Sr$_{5}$Fe$_{3}$F$_{19}$ in Cc was studied in HSE06 hybrid DFT, where its largest absolute integrated magnetization in any Fe atomic sphere equals 4.12 μB and its largest absolute integrated magnetization in any F atomic sphere equals 0.11 μB. rokühnite (FeCl$_{2}$·2H$_{2}$O) was studied in HSE06 hybrid DFT, where its largest absolute integrated magnetization in any Fe atomic sphere equals 3.44 μB. Within HSE06 hybrid DFT, BaVF$_{4}$ in Cmcm is found to have a largest absolute integrated magnetization in any V atomic sphere of 2.22 μB. KBiCrCl$_{6}$ in C2/c was studied in HSE06 hybrid DFT, where its largest absolute integrated magnetization in any Cr atomic sphere equals 3.47 μB. Within HSE06 hybrid DFT, KInUCl$_{6}$ in P$\bar{3}$1c is found to have a largest absolute integrated magnetization in any U atomic sphere of 1.88 μB. TmCuB$_{5}$O$_{10}$ in Ibam was studied in HSE06 hybrid DFT (remark: 4f moments left out), where its largest absolute integrated magnetization in any Cu atomic sphere equals 0.78 μB. Rb2AgYbCl6 in Fm-3m was studied in HSE06 hybrid DFT, where its largest absolute integrated magnetization in any Yb atomic sphere equals 0.98 μB. NpH$_{3}$CPO$_{5}$ in P$\bar{1}$ was studied in HSE06 hybrid DFT, where its largest absolute integrated magnetization in any Np atomic sphere equals 0.78 μB. Within HSE06 hybrid DFT, CuMgMn$_{4}$O$_{8}$ in P1 is found to have a largest absolute integrated magnetization in any Mn atomic sphere of 3.96 μB, a largest absolute integrated magnetization in any Cu atomic sphere of 0.73 μB and a largest absolute integrated magnetization in any O atomic sphere of 0.10 μB. Rb$_{2}$CoF$_{6}$ in Fm$\bar{3}$m was studied in HSE06 hybrid DFT, where its largest absolute integrated magnetization in any Co atomic sphere equals 0.94 μB. Na3NbBr7 in Cm was studied in HSE06 hybrid DFT, where its largest absolute integrated magnetization in any Nb atomic sphere equals 0.70 μB. Na$_{4}$LiV$_{3}$O$_{8}$ in C2/m was studied in HSE06 hybrid DFT, where its largest absolute integrated magnetization in any V atomic sphere equals 1.49 μB. Within HSE06 hybrid DFT, RbNaPa$_{2}$S$_{5}$ in I4/mcm is found to have a largest absolute integrated magnetization in any Pa atomic sphere of 0.85 μB. Na$_{4}$GaCr$_{3}$O$_{8}$ in R$\bar{3}$m was studied in HSE06 hybrid DFT, where its largest absolute integrated magnetization in any Cr atomic sphere equals 2.49 μB. Na$_{2}$LaHgF$_{8}$ in P$\bar{1}$ was studied in HSE06 hybrid DFT, where its largest absolute integrated magnetization in any Hg atomic sphere equals 0.35 μB and its largest absolute integrated magnetization in any F atomic sphere equals 0.18 μB. MgFeV(P$_{2}$O$_{7}$)$_{2}$ in P1 was studied in HSE06 hybrid DFT, where its largest absolute integrated magnetization in any Fe atomic sphere equals 4.02 μB, its largest absolute integrated magnetization in any V atomic sphere equals 1.53 μB and its largest absolute integrated magnetization in any O atomic sphere equals 0.11 μB. Within HSE06 hybrid DFT, Na2Mn2Si2O7 in P21/c is found to have a largest absolute integrated magnetization in any Mn atomic sphere of 4.11 μB. Cr(PO4)(OH) in P-1 was studied in HSE06 hybrid DFT, where its largest absolute integrated magnetization in any Cr atomic sphere equals 1.74 μB. FeV(PO$_{4}$)$_{2}$ in P1 was studied in HSE06 hybrid DFT, where its largest absolute integrated magnetization in any Fe atomic sphere equals 4.04 μB and its largest absolute integrated magnetization in any V atomic sphere equals 1.51 μB. Tb$_{6}$TcO$_{12}$ in R$\bar{3}$ was studied in HSE06 hybrid DFT (remark: 4f moments left out), where its largest absolute integrated magnetization in any Tc atomic sphere equals 0.57 μB. Within HSE06 hybrid DFT, lizardite-type Co$_{3}$Si$_{2}$O$_{5}$(OH)$_{4}$ in P31m is found to have a largest absolute integrated magnetization in any Co atomic sphere of 2.61 μB. Within HSE06 hybrid DFT, Na4CrV3O8 in C2/m is found to have a largest absolute integrated magnetization in any Cr atomic sphere of 2.47 μB and a largest absolute integrated magnetization in any V atomic sphere of 1.53 μB. Within HSE06 hybrid DFT, YBiCr$_{2}$O$_{6}$ in R3 is found to have a largest absolute integrated magnetization in any Cr atomic sphere of 2.42 μB. Cs3TlMn2Br9 in P-3m1 was studied in HSE06 hybrid DFT, where its largest absolute integrated magnetization in any Mn atomic sphere equals 4.47 μB and its largest absolute integrated magnetization in any Tl atomic sphere equals 0.16 μB.